Calculated properties

According to r²SCAN+U, Ac5Mo2O12 [C2/m] has a sizes of spin moments (with spin-orbit coupling, Mo) of 0.86 μB.